With LDA, we obtain for TaCo (Cmcm, #63) a conventional cell volume of 108.4 Å³, a number of atoms in the cell of 8 and a volume per atom of 13.56 Å³.

Calculations on ZnGaO(PO4) (Pnnm, #58) with r²SCAN yield a cell volume V (Z = 4) of 385.6 Å³.

With rev-vdW-DF2, we obtain for Be2Br3Cl (Cm, #8) a unit-cell volume (12 atoms) of 301.4 Å³.

Calculations on HgZnTe2 (P3m1, #156) with MACE-MPA-0+D3(BJ) (machine-learned potential) yield a unit cell volume (4 atoms) of 127.2 Å³.

Calculations on Pt2ZrIn (P6_3/mmc, #194) with r²SCAN yield a unit-cell volume of 149.8 Å³ and a number of atoms in the cell of 8.

Calculations on hexagonal Mg2Ni (P6222) with GGA-PBEsol yield a unit cell volume (Z = 6) of 299.4 Å³.

Calculations on CdZnO2 (Pmc2_1, #26) with HSE yield a cell volume of 111.7 Å³ and a number of formula units Z of 2.

With PET-OMat-S (machine-learned potential), we obtain for NaLiO8Cl2 (Amm2, #38) a unit cell volume of 329.3 Å³ and a number of atoms in the cell of 24.

Calculations on Ta4Mn (I4/m, #87) with MACE-MPA-0 (machine-learned potential) yield a cell volume of 166.5 Å³ and a number of formula units Z of 2.

With r²SCAN, we obtain for Cu2GeSe3 (Cm) a volume of the conventional unit cell of 784.1 Å³ and a number of atoms in the cell of 36.

With r²SCAN, we obtain for MgSnCSe (Amm2) a unit cell volume of 673.4 Å³ and a number of formula units Z of 8.

With GFN1-xTB (tight binding), we obtain for WNbS2Se2 (Amm2, #38) (remark: doubtful: it relaxed to a cell whose proportions differ from the given one's by over 8%) a cell volume V of 207.9 Å³ and a number of atoms in the cell of 12.